## L10 CuAu (P4/mmm, tetragonal), +1.5% biaxial strain in the (001) plane, other dimensions held
PBEsol results
average nearest-neighbor distance: 2.694 Å
shortest Au–X distance (X in the first shell): 2.694 Å
longest Au–X distance (X = first-shell neighbor): 2.883 Å